Calculated properties

C$_{19}$H$_{14}$N$_4$OS (#2); r²SCAN+rVV10; mean atoms-in-molecules (AIM) charge on C: 0.21 e; mean atoms-in-molecules (AIM) charge on H: 0.08 e; mean atoms-in-molecules (AIM) charge on O: -1.18 e; mean atoms-in-molecules (AIM) charge on N: -1.02 e; mean atoms-in-molecules (AIM) charge on S: 0.19 e
Cr$_2$BiYO$_6$ (#146); r²SCAN+U; energy above the convex hull: 49 meV atom⁻¹; mass per unit volume: 7.19 g/cc; formation energy with SOC: -2.452 eV per atom
L21 GaNi$_2$V; PET-OMAD-S (machine-learned potential); lowest optical phonon frequency at Γ (imaginary shown as negative): 135.0 cm^-1
PtRhNiSc (#47); r²SCAN; shear modulus: 88.5 GPa; Young's modulus (Y): 230 GPa; Poisson ratio: 0.30; mass per unit volume: 11.5 g/cc; bulk modulus of elasticity: 189 GPa; universal anisotropy index A^U: 0.60
Tc$_5$W$_2$Ge$_2$ (#139); GGA-PBEsol; E$_f$: -0.09 eV per atom
MgAm2VO6 (C2/m); r²SCAN+U; E$_f$: -3.04 eV per atom
AlGa$_6$N$_2$Sb$_5$ (#8); r²SCAN; E$_f$: -0.05 eV per atom
Ta2NiRuSn2 (I-42d), holes; r²SCAN+SOC (remark: The undoped crystal's own electrons and holes change the coefficient by 10 μV/K or more up to 10¹⁹ per cm³ at 600 K and up to 10²⁰ at 900 K, and the second set's often at heavier doping and lower temperature too. Those values, of which some even have their sign reversed, hang on the gap, and on giving electrons and holes the same relaxation time. HSE06 gives these bands a gap of 0.64 eV); maximum PF/τ at room temperature with a Seebeck coefficient of at least 100 μV/K in magnitude: 2.9 ×10¹⁰ W/(m K² s)
Cs$_3$SbTe$_4$(011) surface (#62); r²SCAN+rVV10; γ$_{surf}$: 0.23 J/m²
Zn$_6$Cu$_5$ (#71); r²SCAN; plasma energy: 7.88 eV; Fermi velocity v$_F$ (rms): 10.5 ×10⁵ m/s; product of resistivity and mean free path: 8.70 ×10⁻¹⁶ Ω m²; minimum plasma frequency: 7.39 eV; Drude plasma energy (maximum over directions): 8.41 eV; ρλ product along the best axis: 7.97 ×10⁻¹⁶ Ω m²
K$_2$U$_3$O$_{14}$Te$_2$ (#2); r²SCAN; elastic constant C$_{24}$: 12.4 GPa; elastic constant C$_{25}$: 11.9 GPa; elastic constant C$_{26}$: -6.3 GPa; elastic constant C$_{34}$: 3.5 GPa; elastic constant C$_{35}$: 17.2 GPa; elastic constant C$_{36}$: 6.5 GPa
MoNiP2 (P63/mmc); r²SCAN; V/N: 13.4 Å³/atom
CdZn2STe2 (I-4m2); HSE; calculated band gap: 1.70 eV
Fe$_2$Cu$_{13}$Ge$_2$S$_{16}$ (#215); r²SCAN; Bader volume averaged over Cu sites: 12.8 Å3; Bader volume averaged over Fe sites: 11.8 Å3; Bader volume averaged over Ge sites: 13.4 Å3; Bader volume averaged over S sites: 22.6 Å3
Pa$_2$MnCoO$_8$ (#82); r²SCAN+U; net magnetization: 0.00 μ_B/atom
AuSrF$_6$ (#2); r²SCAN; principal EFG component V$_{zz}$ at the Sr site: -5.81 ×10²¹ V/m²; strontium electric field gradient (EFG) asymmetry parameter: 0.31; magnitude of C$_Q$(Sr): 42.9 MHz; highest NQR transition frequency for Sr: 7.09 MHz
Cs3Re2NCl10 (I4/mmm); r²SCAN+rVV10; splitting between the top valence band and the next same-spin band: 0.00 eV
carbon diselenide (#136); r²SCAN+D3(BJ) (remark: doubtful: it relaxed to a cell whose proportions differ from the given one's by over 8%); bulk modulus B$_0$: 6 GPa
P63/mmc NiSb(10-10) on Fm-3m NaCl(100); r²SCAN+rVV10 with HSE06 band edges (remark: this method failed a lab check: a barrier's change between two metals on one substrate); Schottky barrier to the conduction band: 3.77 eV; Schottky barrier to the valence band: 2.92 eV
CdZn3Se4 (P-4m2), holes; r²SCAN+SOC; largest ratio of power factor to scattering time at room temperature: 7.2 ×10¹⁰ W/(m K² s); largest ratio of power factor to scattering time at 600 K: 19 ×10¹⁰ W/(m K² s); largest ratio of power factor to scattering time at 900 K: 32 ×10¹⁰ W/(m K² s)
EuNiF5 (C2/c); r²SCAN+U shifted to the HSE06 gap; long-wavelength refractive index: 1.55; ε$_∞$: 2.39; refractive index at 589 nm: 1.58; long-wavelength birefringence: 0.198; 589 nm birefringence: 0.264; V$_d$: 17
Cs2NaYSb2 (Ibam), at 300 K; r²SCAN+rVV10; ω at 50% κ$_{ph}$ accumulation: 25 cm^-1; ω at 90% κ$_{ph}$ accumulation: 70 cm^-1
In$_5$CuSe$_4$S$_4$ (#111), electrons as charge carriers; r²SCAN+SOC (remark: The undoped crystal's own electrons and holes change the coefficient by 10 μV/K or more up to 10¹⁸ per cm³ at 900 K, and the second set's often at heavier doping and lower temperature too. Those values hang on the gap, and on giving electrons and holes the same relaxation time. r2SCAN usually makes a gap too narrow. HSE06 gives these bands a gap of 1.34 eV); Seebeck coefficient at 600 K and a carrier concentration of 1e+18 cm⁻³: -342 μV K⁻¹; Seebeck coefficient at 600 K and a carrier concentration of 1e+19 cm⁻³: -167 μV K⁻¹; Seebeck coefficient at 600 K and a carrier concentration of 1e+20 cm⁻³: -57 μV K⁻¹
Co(BC$_4$N$_4$)$_2$·2H$_2$O (#5); r²SCAN+rVV10 shifted to the HSE06 gap; long-wavelength refractive index: 1.56; ε$_∞$: 2.44; refractive index at 589 nm: 1.58; long-wavelength birefringence: 0.024; 589 nm birefringence: 0.026; V$_d$: 59
Zn$_3$Co$_2$Y$_2$ (#12); r²SCAN+SOC; orbital moment μ$_L$ of Co for b-axis magnetisation: 0.066 μB
ordered Ga$_{1.5}$Al$_{0.5}$O$_3$ (#148), Ga 2p, reference: gallium, in space group 64; r²SCAN; E$_B$ measured from E$_{VBM}$: 1115.23 eV; core-level shift: -1.17 eV; initial-state shift: -3.41 eV; core-level shift due to final-state effects: 2.23 eV
Ca2SiSe4 (Cmmm); r²SCAN; conduction-band effective mass: 0.23 m0
Mo(110) on La$_2$O$_3$(0001); r²SCAN+rVV10 (remark: this method failed a lab check: a work of adhesion's change between two substrates); work of separation (WoS): 1.62 J/m²; work of adhesion (capped at twice the metal surface energy): 1.62 J/m²; equilibrium wetting angle θ$_{eq}$: 121 degrees
PtRb$_4$As$_2$ (#166), under 3 GPa pressure; vdW-DF3-opt2; V/N: 34.0 Å³/atom
AlAu$_3$Ca$_2$Ge$_4$ (#115); r²SCAN; V/N: 20.1 Å³/atom
AgHg2AlSe4 (I-42m), (100) surface, 6.0 Å film; rMS-RPBEl; CBM depth below vacuum: 3.83 eV
YLa$_2$Mg (#99); GAM; V/N: 34.1 Å³/atom